Calculated properties

crystal & space group & case & method & result \\
\hline
Ni1 S5 Y6 & C2/m & - & r2SCAN & ρλ along the worst axis 60.1 ×10⁻¹⁶ Ω m² \\
Al1 Pt5 Zr1 & P4/mmm & - & r2SCAN & average Bader charge of Zr 1.96 e; average Bader charge of Pt -0.84 e; average Bader charge of Al 2.22 e \\
C$_{2}$H$_{6}$MnO$_{6}$P$_{2}$ & P$\bar{1}$ & - & r2SCAN + SOC & magneto-crystalline anisotropy energy density K$_{MCA}$ 0.036 MJ/m³; anisotropy energy E$_{ani}$ 0.036 meV per magnetic atom; magnetization due to electron spin 0.36 T \\
Cs1 H2 & C2/m & - & r2SCAN & effective hole mass along the ab-plane normal 0.88 m_0; hole effective mass along the b axis 2.0 m_0; hole mass along the a-axis 5.6 m_0 \\
Ir5 Mn1(001) surface & P2/m & terminated by 2 Ir over MnIr & r2SCAN & direction-averaged surface stress (tensile positive) 3.9 N/m \\
Y5In & P4/mmm & - & r2SCAN & optical reflectivity R at 450 nm 50 %; optical reflectivity R at 550 nm 46 %; optical reflectivity R at 633 nm 49 %; optical reflectivity R at 650 nm 50 % \\
Al(001)/NaF(110) (rock salt type) & - & - & r2SCAN+rVV10 with HSE06 band edges & n-type SBH 1.89 eV \\
N3 Nb1 Ta2 & P$\bar{6}$2c & - & LDA & density of states within about 0.4 eV of the Fermi energy 0.136 states/eV per atom \\
Ba2 Nd1 O6 Sb1 & Fm$\bar{3}$m & - & r2SCAN shifted to the HSE06 gap & direct absorption onset at α = 10 μm⁻¹ 6.61 eV; α at 589 nm (direct transitions only) 0.00 per μm; ideal solar cell efficiency for a 0.5 μm thick absorber with direct absorption only 0.0 % \\
Ag1 Cu1 F6 S1 & P1 & - & r2SCAN+rVV10 & atomic volume 13.6 A^3/atom \\
Au3 V2 & I4/mmm & in the unit cell of Nb$_{2}$Au$_{3}$ & PBEsol+DMFT & largest screened d-shell local moment in the paramagnetic phase 2.381 Bohr magnetons; maximum instantaneous local moment of a d shell 2.863 Bohr magnetons \\
EuYAgTe3 & Cmcm & - & r2SCAN+rVV10 & magnetic moment at the Eu site 6.92 Bohr magnetons \\
Hf1 O4 Zr1 & P2$_{1}$ & antimony replacing zirconium & r2SCAN with HSE06 band edges & (+/-) CTL above the VBM 3.15 eV; (+/-) CTL below the CBM 2.56 eV \\
S2 Te1 & R$\bar{3}$m & - & DD-r2SCANH with spin-orbit coupling & computed band gap E$_{g}$ 0.66 eV \\
Ba2 O1 Sn1 Sr1 & Imma & - & HSE06 & bandgap calculated with spin–orbit coupling (SOC) 0.00 eV \\
Co1 S4 Sc1 V1 & Cm & - & r2SCAN+rVV10 & atomic volume 17.3 A^3/atom \\
CaScZn4 & F-43m & - & LDA & density of states within about 0.4 eV of the Fermi energy 0.590 states/eV per atom \\
InIr2O6 & P21/m & - & r2SCAN & energy above the hull (EAH) 88 meV per atom; cohesive energy (E$_{coh}$) 4.80 eV per atom; crystallographic density D$_{x}$ 9.56 g/cm^3; SOC-corrected formation energy -1.084 eV per atom \\
Ge1 La2 Si1 & Amm2 & - & r2SCAN & bulk modulus divided by modulus of rigidity 1.63; longitudinal speed of sound 4.49 km/s; shear sound velocity 2.61 km/s; average sound speed v$_{avg}$ 2.89 km/s; Debye characteristic temperature 289 K; minimum lattice thermal conductivity κ$_{min}$ 0.61 W/m·K \\
Ba1 In1 Rh1 & C2/m & - & r2SCAN & stiffness coefficient c$_{44}$ 20.2 GPa; stiffness coefficient c$_{55}$ 14.1 GPa; stiffness coefficient c$_{66}$ 28.7 GPa; stiffness coefficient c$_{15}$ 3.6 GPa; stiffness coefficient c$_{25}$ 6.6 GPa; stiffness coefficient c$_{35}$ -10.1 GPa \\
AgAlSe2 & P3m1 & - & r2SCAN & m*$_{DOS}$ (electrons) 0.18 m_0; 300 K effective density of conduction-band states N$_{C}$ 1.9e+18 cm^-3; CB1–CB2 separation 2.78 eV; valence-band hole effective mass 0.63 m_0; density-of-states mass m$_{d}$* for holes 2.7 m_0; effective density of states in the valence band at 300 K 1.1e+20 cm^-3 \\
SrSnO3 & P21/m & - & r2SCAN & electron effective mass at 12° from the normal to the bc plane 0.42 m_0; effective electron mass at 12° to the c direction 0.44 m_0; electron effective mass m$_{e}$* along the b direction 0.45 m_0 \\
CoAuO2 & P63/mmc & - & r2SCAN+U & √⟨u_c²⟩ of Co at 298 K 0.053 Å; root-mean-square displacement of cobalt perpendicular to the c axis at 298 K 0.050 Å; √⟨u_c²⟩ of Au at 298 K 0.058 Å; root-mean-square displacement of gold perpendicular to the c axis at 298 K 0.067 Å; √⟨u_c²⟩ of O at 298 K 0.062 Å; root-mean-square displacement of oxygen perpendicular to the c axis at 298 K 0.063 Å \\
Bi1 Ir1 O8 Sc2 & Cmmm & - & r2SCAN & first moment of the normalized bismuth partial phonon density of states 148 1/cm; first moment of the normalized scandium partial phonon density of states 265 1/cm; first moment of the normalized iridium partial phonon density of states 208 1/cm; first moment of the normalized oxygen partial phonon density of states 435 1/cm \\